{"compound": "strontium hafnium vanadium oxide (Sr3HfV2O9)", "space_group": "P-3m1, No. 164", "system": "(01-12)-oriented surface", "method": "DFT (r2SCAN)", "surface energy [J m⁻²]": 1.15}
{"compound": "LaGaIrO6", "space_group": "P-31c", "system": "at 600 K", "method": "DFT (r2SCAN)", "heat-carrier mean free path (median) [nm]": 6.6, "v_median of heat-carrying phonons [km/s]": 2.6, "median τph (heat carriers) [ps]": 2.7}